DFT results

formula; space group; case; method; electron mobility parallel to the applied stress at 300 K [cm² V⁻¹ s⁻¹]
Al2PSb; P-4m2, no. 115; uniaxial strain ε = -2% along [100]; PBEsol on HSE06 bands + SOC; 570.6